Simulation summary

* Sr-Pd-Zn compound Sr$_{2}$PdZn (R3m, no. 160): MACE-MPA-0 (machine-learned potential) (remark: without LO-TO splitting) top optical phonon 170 cm⁻¹
* RaTc$_{2}$O$_{8}$ (radium technetium oxide) (C2/m, no. 12): r2SCAN meta-GGA distance to the next valence band 0.01 eV
* cubic Laves phase LuIr$_{2}$: r2SCAN meta-GGA states at the Fermi level per eV per atom of its element (Lu 5d) 0.44, states at the Fermi level per eV per atom of its element (Lu 4f) 0.002, states at the Fermi level per eV per atom of its element (Ir 5d) 0.55
* Mg$_{0.5}$Ni$_{0.5}$Ta$_{2}$O$_{6}$ (P4$_{2}$/mnm, no. 136), randomly mixed alloy: r²SCAN+U mean sizes of spin moments in atomic spheres (Ni) 1.71 μB
* Mg-In-Al compound MgIn$_{2}$Al (P4mm, no. 99): r2SCAN meta-GGA colour CIELAB (L*) 96, colour CIELAB (a*) 0.00, colour CIELAB (b*) 0.00, colour CIELAB (C*) 0.00
* Ni15ZnSi4 (P4/mmm): r2SCAN meta-GGA states at the Fermi level per eV per atom of its element (Ni 3d) 0.65, states at the Fermi level per eV per atom of its element (Zn 3d) 0.014, states at the Fermi level per eV per atom of its element (Si 3p) 0.095
* RhPSe (P2$_{1}$3, no. 198), F$_\text{Se}$, growth conditions most conducive to defect formation: r²SCAN with HSE06 band edges formation energy with Fermi level at valence band top (charge +1) 1.08 eV, formation energy with Fermi level at valence band top (charge 0) 2.58 eV
* CaPd$_{3}$Sb (calcium palladium antimonide) (Imma, no. 74): r2SCAN meta-GGA field gradient Vzz (Ca) 1.55 ×10²¹ V/m², field gradient's asymmetry (Ca) 0.84, quadrupole coupling size (Ca) 1.53 MHz, highest NQR line (Ca) 0.304 MHz, field gradient Vzz (Sb) 12.4 ×10²¹ V/m², field gradient's asymmetry (Sb) 0.17
* AuSiP(11$\bar{2}$0) surface (R3m, no. 160), AuSiP-terminated, with AuSiP beneath: r2SCAN meta-GGA outer atoms move out from slab middle (Au) -0.42 Å, outer atoms move out from slab middle (Si) -0.48 Å, outer atoms move out from slab middle (P) 0.14 Å
* ClNdO (P4/nmm), substitutional iron impurity at the neodymium site: r²SCAN with HSE06 band edges (remark: 4f levels left out) transition level above valence band (+1/0) 2.04 eV, transition level below conduction band (+1/0) 4.02 eV, transition level above valence band (0/-1) 3.12 eV, transition level below conduction band (0/-1) 2.94 eV, transition level above valence band (-1/-2) 5.88 eV
* La2PtSe (R-3m): r²SCAN+rVV10 bulk modulus 72 GPa
* ordered Ge$_{0.75}$Si$_{0.25}$O$_{2}$ (P3$_{2}$21, no. 154), O$_\text{i}$: HSE06 hybrid DFT transition level above valence band (-1/-2) 4.29 eV, transition level below conduction band (-1/-2) 1.65 eV
* Ni$_{3}$Ge/AlGaN$_{2}$(10$\bar{1}$0): r2SCAN meta-GGA interface energy 2.09 J/m²
* Bi(0001) on ThO2(110) (fluorite structure): r²SCAN+rVV10 with HSE06 band edges electron barrier 4.61 eV
* SrNi$_{5}$P$_{3}$ (strontium nickel phosphide) (Cmcm, no. 63): r²SCAN+DMFT at 600 K with a fixed double counting, paramagnetic paramagnet's gap by DMFT 0.0 eV, mass enhancement by DMFT 1.24, electronic heat capacity coefficient γ by DMFT, per formula unit 11.0 mJ/(mol K²), largest instantaneous local moment along one axis by DMFT 0.97 μB, paramagnet's largest lasting local moment along one axis by DMFT 0.05 μB
* ordered Y$_{2}$Si$_{0.5}$Ge$_{0.5}$Te (Cmmm, no. 65): MGGAC density of states within about 0.2 eV of the Fermi level 0.203 states/eV per atom
* Na3Mn2ZrSe6 (C2/m): r2SCAN meta-GGA volume 22.5 Å³ per atom
* ordered Rb$_{0.8}$K$_{0.2}$H (R$\bar{3}$m, no. 166): r²SCAN+SOC (remark: doubtful) mean electron mass 0.50 electron masses
* Sn$_{3}$AsS$_{2}$ (I4/mmm, no. 139): r2SCAN meta-GGA volume 24.4 Å³ per atom
* ordered Zr$_{0.5}$Ti$_{0.5}$NiGe$_{2}$ (P4mm, no. 99): BEEF-vdW energy of formation -0.47 eV per atom
* W2CoNiSi2 (R-3m): GGA-PBEsol (remark: without LO-TO splitting) top optical phonon 311 cm⁻¹
* Sc$_{2}$CuC$_{2}$ (scandium copper carbide) (C2/m, no. 12): r2SCAN meta-GGA volume 13.8 Å³ per atom
* C$_{5}$H$_{10}$N$_{2}$O$_{7}$P$_{2}$ (P$\bar{1}$, no. 2): r²SCAN+rVV10 hole mass (at 12° from a) 4.1 m_e, hole mass (at 9° from [01−1]) 6.8 m_e, hole mass (at 22° from the normal to the ac plane) 18 m_e
* orthorhombic NiGe (Pnma), (011) surface: PET-MAD, on structures that it relaxed and DFT didn't (remark: on (011), S next to Ni, H to Ge) barrier to splitting adsorbed H2S by a learned potential, which relaxed the structures 0.28 eV, transition-state energy for splitting H2S by a learned potential, which relaxed the structures -0.24 eV
* PdCrO2 (R-3m): r2SCAN meta-GGA volume 11.2 Å³ per atom
* SrCu$_{4}$Si$_{2}$ (strontium copper silicide) (Cmmm, no. 65): r2SCAN meta-GGA plasma frequency 6.09 eV, rms Fermi velocity 7.95 ×10⁵ m/s, resistivity times mean free path 11.0 ×10⁻¹⁶ Ω m², lowest plasma frequency 5.73 eV, highest plasma frequency 6.48 eV, resistivity times mean free path along best axis 10.5 ×10⁻¹⁶ Ω m²
* CaMo$_{2}$O(PO$_{4}$)$_{2}$ (Pnma, no. 62): r²SCAN+U field gradient Vzz (Ca) 0.99 ×10²¹ V/m², field gradient's asymmetry (Ca) 0.73, quadrupole coupling size (Ca) 0.977 MHz, highest NQR line (Ca) 0.198 MHz
* Se2Br2 (P21/c): r²SCAN+rVV10 electron density of states mass 3.5 m_e, effective density of conduction states at 300 K 1.7e+20 per cm³, distance to the next conduction band 0.00 eV, hole mass 2.0 m_e, hole density of states mass 3.0 m_e, effective density of valence states at 300 K 1.3e+20 per cm³
* CeNi$_{9}$Ge$_{4}$ (cerium nickel germanide) (I4/mcm, no. 140): r2SCAN meta-GGA electrons per atom (filled shells, Ge 4s) 1.4, band centre from the Fermi level (filled shells, Ge 4s) -9.72 eV, electrons per atom (filled shells, Ge 4p) 3.1, band centre from the Fermi level (filled shells, Ge 4p) -4.39 eV
* Mn-Pt-Zn compound MnPt$_{6}$Zn (P4/mmm, no. 123): r2SCAN meta-GGA mean Bader basin volume (Mn) 9.5 Å³, mean Bader basin volume (Pt) 16.6 Å³, mean Bader basin volume (Zn) 9.8 Å³
* Na$_{3}$BaSr$_{2}$BiSb$_{2}$ (Amm2, no. 38): r²SCAN+rVV10 mean electron mass 0.33 electron masses
* CrO$_{3}$ (chromium(VI) oxide) (Pnma, no. 62): r²SCAN+rVV10 energy of formation -1.64 eV per atom [measured: CrO3 (Ama2): formation enthalpy = -585.8 kJ/mol (298 K)]